{"formula": "orthorhombic Y3Ni4", "sg": "Cmcm, #63", "xc": "DFT-r2SCAN", "CIELAB lightness L*": 80, "redness (a*)": 0.00, "CIELAB yellow-blue coordinate b*": 2, "metric chroma C*ab": 2}